DFT results

trigonal TiSn3O8 (space group #156) by rigid-ion Morse (force field) → volume of the conventional unit cell 329.5 Å³, number of formula units Z 1
geikielite (MgTiO3) (space group #148) by DFT-PBEsol → cell volume (hexagonal axes) 306.0 Å³, number of atoms in the cell 30
KNa3Ag2SbBi (space group Pm) by SevenNet-l3i5 (machine-learned potential) → cell volume (8 atoms) 238.4 Å³
tetragonal CsHS (space group #87) by DFT-r2SCAN → volume of the conventional unit cell 630.7 Å³, number of atoms in the cell 24, volume per atom 26.28 Å³
HfTa2O7 (space group Pnma) by r2SCAN+rVV10 → unit cell volume (Z = 4) 486.0 Å³
monoclinic BaZnP (space group #12) by PET-MAD-S 1.6 (machine-learned potential) → unit-cell volume 331.9 Å³, number of formula units Z 4
SiCu3 (space group Pm-3m) by DFT (LDA) → unit-cell volume (4 atoms) 44.66 Å³
SrCuIn3 (space group I4mm) by WC → unit cell volume 244.7 Å³, number of formula units Z 2
orthorhombic Ca5Sn2As6 (space group #55) by DFT-r2SCAN → volume of the unit cell 670.8 Å³, number of atoms in the cell 26, volume per atom 25.80 Å³
cristobalite-type BAsO4 by DFT-PBEsol → volume of the unit cell 139.3 Å³, number of atoms in the cell 12, volume per atom 11.61 Å³
tetragonal V2Ir3Al (space group #123) by SevenNet-0 (machine-learned potential) → volume of the conventional unit cell 83.58 Å³, number of formula units Z 1
Y2(OH)3F3 (space group P-6) by r2SCAN+rVV10 → cell volume V 111.3 Å³, number of atoms in the cell 11
B2 CoAl (space group Pm-3m) by DFT-PBEsol → conventional cell volume (2 atoms) 22.44 Å³, volume per atom 11.22 Å³
hexagonal SnO2 (space group #180) by PET-OMat-S+D3(BJ) (machine-learned potential) → unit cell volume (Z = 3) 204.8 Å³
orthorhombic Ta5GaAlSn (space group #69) by DFT-r2SCAN → cell volume (64 atoms) 1117 Å³
Ba2Hg (space group I4/mmm) by HISS → unit-cell volume 280.4 Å³, number of formula units Z 2, volume per atom 46.73 Å³